DFT results

Q: What does PBE give for TiMoN in R3m, #160 (keeping the TiMoC lattice)?
A: The theoretical bandgap energy is 0.00 eV.

Q: What does r²SCAN+U give for MgCrMoO4 in Imma, #74?
A: The maximum local magnetic moment is 2.46 Bohr magnetons, the μ_0M is 0.00 T and the magnetic energy difference ΔE = E_other − E_FM (lowest-energy other order) is -126 meV per magnetic atom.